formula & symmetry & method & electron effective mass along [001] [m_e] & electron effective mass m_e* along the a direction [m_e] & electron effective mass along b [m_e] \\
\hline
AlLiNa2As2 & Cmce, orthorhombic & r²SCAN & 0.29 & 0.38 & 1.1 \\